With r2SCAN+rVV10, we obtain for La₅ZnSe₄ (I4/mmm) an energy above hull (E_hull) of 37 meV per atom, a cohesive energy of 5.21 eV/atom, a density of states at the Fermi energy of 0.61 per eV per atom, a band-structure Sommerfeld coefficient γ_band of 14.5 mJ/(mol K²) and a mass density of 6.27 g/cm^3.